{"compound": "Mg2ZnSeS2", "space_group": "Cmc21", "method": "r2SCAN", "bulk over shear modulus": 2.68, "longitudinal sound speed [km/s]": 5.42, "transverse sound speed [km/s]": 2.70, "mean sound speed [km/s]": 3.03, "Debye temperature [K]": 319, "minimum lattice thermal conductivity [W/(m K)]": 0.75}
{"compound": "C5H6AgNO3", "space_group": "P21/c", "method": "r²SCAN+rVV10", "bulk over shear modulus": 2.39, "longitudinal sound speed [km/s]": 3.27, "transverse sound speed [km/s]": 1.69, "mean sound speed [km/s]": 1.90, "Debye temperature [K]": 270, "minimum lattice thermal conductivity [W/(m K)]": 0.85}
{"compound": "PrB₂O₄Cl", "space_group": "P1̄, no. 2", "method": "r2SCAN", "bulk over shear modulus": 2.13, "longitudinal sound speed [km/s]": 5.73, "transverse sound speed [km/s]": 3.08, "mean sound speed [km/s]": 3.44, "Debye temperature [K]": 432, "minimum lattice thermal conductivity [W/(m K)]": 1.2}
{"compound": "intermetallic Sc₂PdAuGa₄", "space_group": "Amm2, no. 38", "method": "r2SCAN", "remark": "metallic, and in good metals electrons carry most of the heat", "bulk over shear modulus": 1.95, "longitudinal sound speed [km/s]": 4.90, "transverse sound speed [km/s]": 2.70, "mean sound speed [km/s]": 3.01, "Debye temperature [K]": 348, "minimum lattice thermal conductivity [W/(m K)]": 0.86}
{"compound": "Ba₂TiOF₆", "space_group": "Cc, no. 9", "method": "r2SCAN", "bulk over shear modulus": 2.10, "longitudinal sound speed [km/s]": 4.57, "transverse sound speed [km/s]": 2.47, "mean sound speed [km/s]": 2.75, "Debye temperature [K]": 330, "minimum lattice thermal conductivity [W/(m K)]": 0.86}
{"compound": "manganese aluminum boride (Mn₂AlB₂)", "space_group": "P4/mbm, no. 127", "method": "r2SCAN", "remark": "metallic, and in good metals electrons carry most of the heat", "bulk over shear modulus": 1.24, "longitudinal sound speed [km/s]": 9.15, "transverse sound speed [km/s]": 5.70, "mean sound speed [km/s]": 6.28, "Debye temperature [K]": 907, "minimum lattice thermal conductivity [W/(m K)]": 2.7}
{"compound": "barium indium tungsten oxide Ba₃In₂WO₉", "space_group": "P3̄m1, no. 164", "method": "r2SCAN", "bulk over shear modulus": 1.87, "longitudinal sound speed [km/s]": 5.73, "transverse sound speed [km/s]": 3.20, "mean sound speed [km/s]": 3.57, "Debye temperature [K]": 436, "minimum lattice thermal conductivity [W/(m K)]": 1.1}
{"compound": "Yb4Mg4Fe3H22", "space_group": "P-43m", "method": "r2SCAN", "bulk over shear modulus": 1.40, "longitudinal sound speed [km/s]": 4.94, "transverse sound speed [km/s]": 2.99, "mean sound speed [km/s]": 3.31, "Debye temperature [K]": 481, "minimum lattice thermal conductivity [W/(m K)]": 1.4}
{"compound": "scandium titanium gold oxide Sc₂TiAuO", "space_group": "P4/mmm, no. 123", "method": "r2SCAN", "remark": "metallic, and in good metals electrons carry most of the heat", "bulk over shear modulus": 1.78, "longitudinal sound speed [km/s]": 5.69, "transverse sound speed [km/s]": 3.23, "mean sound speed [km/s]": 3.59, "Debye temperature [K]": 427, "minimum lattice thermal conductivity [W/(m K)]": 1.1}
{"compound": "intermetallic Sr₂Ga", "space_group": "C2/m, no. 12", "method": "r²SCAN+rVV10", "remark": "metallic, and in good metals electrons carry most of the heat", "bulk over shear modulus": 1.57, "longitudinal sound speed [km/s]": 3.28, "transverse sound speed [km/s]": 1.92, "mean sound speed [km/s]": 2.13, "Debye temperature [K]": 186, "minimum lattice thermal conductivity [W/(m K)]": 0.34}
{"compound": "copper magnesium zinc oxide CuMg₁₄ZnO₁₆", "space_group": "Pmmm, no. 47", "method": "r2SCAN", "bulk over shear modulus": 1.38, "longitudinal sound speed [km/s]": 9.07, "transverse sound speed [km/s]": 5.50, "mean sound speed [km/s]": 6.08, "Debye temperature [K]": 860, "minimum lattice thermal conductivity [W/(m K)]": 2.5}
{"compound": "LaMgMnSnO₆", "space_group": "Pc, no. 7", "method": "r²SCAN+U", "bulk over shear modulus": 2.10, "longitudinal sound speed [km/s]": 6.29, "transverse sound speed [km/s]": 3.39, "mean sound speed [km/s]": 3.79, "Debye temperature [K]": 493, "minimum lattice thermal conductivity [W/(m K)]": 1.4}
{"compound": "intermetallic Mg₁₆MnAl₁₂", "space_group": "Cm, no. 8", "method": "r2SCAN", "remark": "metallic, and in good metals electrons carry most of the heat", "bulk over shear modulus": 1.82, "longitudinal sound speed [km/s]": 6.48, "transverse sound speed [km/s]": 3.65, "mean sound speed [km/s]": 4.07, "Debye temperature [K]": 451, "minimum lattice thermal conductivity [W/(m K)]": 1.1}
{"compound": "iron platinum oxide FePt₂O₆", "space_group": "P3̄1m, no. 162", "method": "r2SCAN", "remark": "metallic, and in good metals electrons carry most of the heat", "bulk over shear modulus": 2.44, "longitudinal sound speed [km/s]": 5.65, "transverse sound speed [km/s]": 2.91, "mean sound speed [km/s]": 3.26, "Debye temperature [K]": 441, "minimum lattice thermal conductivity [W/(m K)]": 1.3}
{"compound": "KGeTe3", "space_group": "P-1", "method": "r²SCAN+rVV10", "bulk over shear modulus": 2.40, "longitudinal sound speed [km/s]": 2.44, "transverse sound speed [km/s]": 1.26, "mean sound speed [km/s]": 1.41, "Debye temperature [K]": 128, "minimum lattice thermal conductivity [W/(m K)]": 0.26}
{"compound": "V2MnRu5", "space_group": "I4/mmm", "method": "r2SCAN", "remark": "metallic, and in good metals electrons carry most of the heat", "bulk over shear modulus": 2.96, "longitudinal sound speed [km/s]": 5.94, "transverse sound speed [km/s]": 2.87, "mean sound speed [km/s]": 3.22, "Debye temperature [K]": 404, "minimum lattice thermal conductivity [W/(m K)]": 1.2}